Computed values

vanadium aluminum oxide (V3Al2O) (space group P4132) / PBEsol / unit cell volume: 284.4 Å³ / number of atoms in the cell: 24 / volume per atom: 11.85 Å³
scandium silicide (Sc5Si4) (space group P41212) / r2SCAN / unit-cell volume (36 atoms): 681.8 Å³ / volume per atom: 18.94 Å³
molybdenum selenide (MoSe) (space group R-3m) / r²SCAN+rVV10 / volume of the conventional unit cell (hexagonal axes, Z = 6): 231.7 Å³
orthorhombic InAgSe2 / r²SCAN+rVV10 / volume of the conventional unit cell (Z = 4): 442.3 Å³
cesium mercury tin sulfide (Cs2HgSnS4) (space group C2) / LDA / cell volume V: 478.0 Å³ / number of formula units Z: 2
Ti6IrS2 (space group P-62m) / r2SCAN / unit cell volume (Z = 1): 136.8 Å³ / volume per atom: 15.20 Å³
YNi2Ge2 (space group I4/mmm) / HSE06 / unit cell volume (Z = 2): 158.8 Å³
CuPt-ordered GaInSb2 / PBE+D3(BJ) / conventional cell volume (hexagonal axes): 388.0 Å³ / number of formula units Z: 3